First-principles data

[DFT-r2SCAN] V2IrPd (space group P4/mmm, No. 123): reflectance (λ = 450 nm) = 58 %, reflectance (λ = 550 nm) = 61 %, reflectance (λ = 633 nm) = 66 %, reflectance (λ = 650 nm) = 66 %
[DFT-r2SCAN] HfNiCuAl (space group P-3m1, No. 164): reflectance (λ = 450 nm) = 47 %, reflectance (λ = 550 nm) = 48 %, reflectance (λ = 633 nm) = 44 %, reflectance (λ = 650 nm) = 44 %
[DFT-r2SCAN] CePdP (space group P63/mmc, No. 194): reflectance (λ = 450 nm) = 40 %, reflectance (λ = 550 nm) = 48 %, reflectance (λ = 633 nm) = 49 %, reflectance (λ = 650 nm) = 50 %
[DFT-r2SCAN] Ir2CuSn (space group Fm-3m, No. 225): reflectance (λ = 450 nm) = 41 %, reflectance (λ = 550 nm) = 52 %, reflectance (λ = 633 nm) = 54 %, reflectance (λ = 650 nm) = 54 %